r²SCAN gives cubic NiCu$_{3}$ (Pm$\bar{3}$m) a mean force-constant self-term for Ni of 137 N/m and a mean force-constant self-term for Cu of 135 N/m.

r²SCAN gives Zr2RhIrAs2 (Pm) a single-crystal elastic constant C44 of 60.6 GPa, a single-crystal elastic constant C55 of 60.7 GPa, a single-crystal elastic constant C66 of 68.1 GPa, a single-crystal elastic constant C15 of -10.3 GPa, a single-crystal elastic constant C25 of 10.3 GPa and a single-crystal elastic constant C35 of 0.0 GPa.

r²SCAN predicts that Ta4RhPt3 (C2/m) has a spectral reflectance R(λ) at 450 nm of 55 %, a spectral reflectance R(λ) at 550 nm of 60 %, a spectral reflectance R(λ) at 633 nm of 60 % and a spectral reflectance R(λ) at 650 nm of 59 %.

r²SCAN predicts that Mn5Si3-type V$_{5}$Si$_{3}$ (remark: the magnetic order is undecided) has a largest atom-resolved magnetic moment of 0.73 Bohr magnetons, a μ_0M_s of 0.21 T and an absolute spin polarisation at the Fermi level of 3 %.

r²SCAN+rVV10 predicts that monolayer PtTe$_{2}$ stacked on monolayer W$_{0.25}$Mo$_{0.75}$S$_{2}$ has an interlayer binding energy per unit area of 16.0 meV/Å^2, an interlayer distance d of 3.57 Å and an interfacial dipole of -0.108 eV.

r²SCAN gives tetragonal Ti$_{4}$Pd (I4/mmm) a volume of 16.5 A^3/atom.

r²SCAN+rVV10 with HSE06 band edges gives a film of Bi$_{2}$Te$_{2}$S(0001) on t-HfO$_{2}$(101) an E$_{v}$(Bi$_{2}$Te$_{2}$S) - E$_{v}$(HfO$_{2}$) of 2.87 eV and an E$_{c}$(Bi$_{2}$Te$_{2}$S) - E$_{c}$(HfO$_{2}$) of -3.20 eV.

r²SCAN gives hexagonal Hf$_{3}$Rh$_{2}$Sn$_{3}$ (P$\bar{6}$2m) a wavelength of the dip in reflectivity of 510 nm and a minimum reflectance of the dip of 49 %.

r²SCAN predicts that cubic FeRuPtGa (F$\bar{4}$3m) has an orbital-resolved DOS at E$_{F}$ for Fe 3d (eV⁻¹ per Fe atom) of 0.66, an orbital-resolved DOS at E$_{F}$ for Ru 4d (eV⁻¹ per Ru atom) of 0.28, an orbital-resolved DOS at E$_{F}$ for Pt 5d (eV⁻¹ per Pt atom) of 0.26, an orbital-resolved DOS at E$_{F}$ for Ga 4s (eV⁻¹ per Ga atom) of 0.013 and an orbital-resolved DOS at E$_{F}$ for Ga 4p (eV⁻¹ per Ga atom) of 0.16.

r²SCAN predicts that TbNiGe (Pnma) has a smallest zone-centre mode Grüneisen parameter γ$_{i}$ (ω > 50 cm⁻¹) of 0.28, a −∂ln ω/∂ln V of the highest-frequency phonon at Γ of 1.70, a dω/dP of the highest-frequency Γ-point mode of 3.59 cm⁻¹ per GPa, a highest Γ-point phonon frequency without LO–TO splitting of 233 1/cm, a pressure coefficient of the highest-frequency Raman mode of 3.59 cm⁻¹ per GPa and a bulk modulus from hydrostatic compression of 111 GPa.

HSE predicts that a silver dopant on a silicon site in amorphous O$_{45.45}$Hf$_{18.18}$Si$_{18.18}$N$_{18.18}$ (mean over sites) (remark: this method failed its lab check in oxides; a learned potential made the glass) has an acceptor level (-1/0) above E$_{v}$ of 1.29 eV, an acceptor level (-1/0) below E$_{c}$ of 3.10 eV, a triple acceptor level (-3/-2) above E$_{v}$ of 2.09 eV, a triple acceptor level (-3/-2) below E$_{c}$ of 2.30 eV, a transition level (-2/0) above E$_{v}$ of 1.79 eV and a transition level (-2/0) below E$_{c}$ of 2.60 eV.

r²SCAN shifted to the HSE06 gap predicts that monoclinic KLuSiS$_{4}$ (P2$_{1}$) has a n(0) of 2.14, an optical permittivity ε$_{opt}$ of 4.56, a real part of the complex refractive index at 589 nm of 2.21, a birefringence in the long-wavelength limit of 0.090, a double refraction for 589 nm light of 0.105 and an Abbe number V$_{d}$ of 22.